Calculated properties

| Compound | Symmetry | Functional | Result | lab value |
|---|---|---|---|---|
| beta-MnS | F-43m | r2SCAN | modulus of elasticity in shear 18.1 GPa; Young's modulus 49.3 GPa; Poisson's coefficient ν 0.36; calculated density 3.40 g cm⁻³; incompressibility K 59.9 GPa; elastic anisotropy index Aᵁ 0.82 | density = 3.271 g/cm³ (sphalerite, 298 K); MnS (alabandite, Fm-3m): bulk modulus = 81 GPa (XRD under pressure) |
| Cr₆Ga₂GeCN₂ | #63 | r2SCAN | modulus of elasticity in shear 98 GPa; Young's modulus 240 GPa | - |
| Ni2PdAl3 | P4/mmm | r2SCAN | modulus of elasticity in shear 74.3 GPa; Young's modulus 195 GPa; Poisson's coefficient ν 0.31; calculated density 6.71 g cm⁻³; incompressibility K 175 GPa; elastic anisotropy index Aᵁ 1.6 | - |
| Ti₃MnC₂ | #194 | r2SCAN | modulus of elasticity in shear 101 GPa; Young's modulus 238 GPa | - |
| SrCrO4 | P21/c | r2SCAN | modulus of elasticity in shear 29 GPa; Young's modulus 74 GPa | - |
| Ca₉In₄ | #87 | r2SCAN | modulus of elasticity in shear 12.5 GPa; Young's modulus 32.7 GPa; Poisson's coefficient ν 0.31; calculated density 3.17 g cm⁻³; incompressibility K 28.3 GPa | - |
| Tc2ZnSi3 | P4/nmm | r2SCAN | modulus of elasticity in shear 123 GPa; Young's modulus 304 GPa | - |
| ZnTeO₄ | #13 | r2SCAN | modulus of elasticity in shear 67 GPa; Young's modulus 175 GPa | - |
| Sc₃Ru₂PtGa₃ | #189 | r2SCAN | modulus of elasticity in shear 36.9 GPa; Young's modulus 101 GPa; Poisson's coefficient ν 0.38; calculated density 8.11 g cm⁻³; incompressibility K 133 GPa; elastic anisotropy index Aᵁ 0.59 | - |
| ZrPdSi | Pnma | r2SCAN | modulus of elasticity in shear 98 GPa; Young's modulus 247 GPa | - |
| V₃PN | #63 | r2SCAN | modulus of elasticity in shear 120 GPa; Young's modulus 311 GPa | - |
| SmNiGe3 | Cmmm | r2SCAN | modulus of elasticity in shear 72.3 GPa; Young's modulus 176 GPa; Poisson's coefficient ν 0.22; calculated density 7.75 g cm⁻³; incompressibility K 104 GPa; elastic anisotropy index Aᵁ 0.12 | - |
| Ca₂MnPt₃ | #166 | r2SCAN | modulus of elasticity in shear 54.4 GPa; Young's modulus 141 GPa; Poisson's coefficient ν 0.30; calculated density 10.6 g cm⁻³; incompressibility K 117 GPa; elastic anisotropy index Aᵁ 0.41 | - |
| CaGeF₆ | #148 | r2SCAN+rVV10 | modulus of elasticity in shear 20 GPa; Young's modulus 46 GPa | - |
| C₅H₄Br₂CuN | #14 | r2SCAN+rVV10 | modulus of elasticity in shear 5.7 GPa; Young's modulus 15.2 GPa; Poisson's coefficient ν 0.34; calculated density 2.93 g cm⁻³; incompressibility K 15.7 GPa; elastic anisotropy index Aᵁ 1.4 | - |
| MgMo2N4 | R-3m | r2SCAN | modulus of elasticity in shear 208 GPa; Young's modulus 505 GPa | - |
| Ba₈GaSn₂ | #12 | r2SCAN | modulus of elasticity in shear 9.9 GPa; Young's modulus 24.6 GPa; Poisson's coefficient ν 0.25; calculated density 4.64 g cm⁻³; incompressibility K 15.9 GPa; elastic anisotropy index Aᵁ 0.54 | - |
| BaAg₂SiTe₂Se₂ | #5 | r2SCAN+rVV10 | modulus of elasticity in shear 13.9 GPa; Young's modulus 37.0 GPa; Poisson's coefficient ν 0.33; calculated density 5.76 g cm⁻³; incompressibility K 32.2 GPa; elastic anisotropy index Aᵁ 1.1 | - |
| BiZrGe₂O₈ | #119 | r2SCAN | modulus of elasticity in shear 71.7 GPa; Young's modulus 189 GPa; Poisson's coefficient ν 0.32; calculated density 6.36 g cm⁻³; incompressibility K 173 GPa; elastic anisotropy index Aᵁ 1.4 | - |
| SrMgAg₅ | #119 | r2SCAN | modulus of elasticity in shear 22.4 GPa; Young's modulus 60.4 GPa; Poisson's coefficient ν 0.35; calculated density 7.47 g cm⁻³; incompressibility K 65.8 GPa; elastic anisotropy index Aᵁ 0.48 | - |
| TaMoCN | Imm2 | r2SCAN | modulus of elasticity in shear 265 GPa; Young's modulus 638 GPa; Poisson's coefficient ν 0.20; calculated density 11.9 g cm⁻³; incompressibility K 358 GPa; elastic anisotropy index Aᵁ 0.06 | - |
| Pt₂GaCrO₈ | #65 | r2SCAN | modulus of elasticity in shear 98.9 GPa; Young's modulus 261 GPa; Poisson's coefficient ν 0.32; calculated density 8.63 g cm⁻³; incompressibility K 240 GPa; elastic anisotropy index Aᵁ 3.5 | - |
| SrPtZn₂ | #63 | r2SCAN | modulus of elasticity in shear 21.1 GPa; Young's modulus 55.7 GPa; Poisson's coefficient ν 0.32; calculated density 7.96 g cm⁻³; incompressibility K 49.0 GPa; elastic anisotropy index Aᵁ 0.64 | - |
| Cu₅Sn | #12 | r2SCAN | modulus of elasticity in shear 37.1 GPa; Young's modulus 102 GPa; Poisson's coefficient ν 0.38; calculated density 9.19 g cm⁻³; incompressibility K 136 GPa; elastic anisotropy index Aᵁ 3.1 | - |